1. hexagonal LaZn₅(0001) deposited on monoclinic Te₂O₅(001): r2SCAN+rVV10 (remark: this method failed a lab check: work of separation) separation work 3.14 J/m2